DFT results

hexagonal Ti(0001)/cubic ZrO2(110) by r2SCAN+rVV10 with HSE06 band edges (remark: this method failed a lab check: a barrier's change between two metals on one substrate) → ΦBn 0.46 eV, ΦBp 4.54 eV
hexagonal Zr(10-10)/hexagonal MnTe(10-12) by r2SCAN+rVV10 with HSE06 band edges (remark: this method failed a lab check: a barrier's change between two metals on one substrate) → ΦBn 0.51 eV, ΦBp 0.55 eV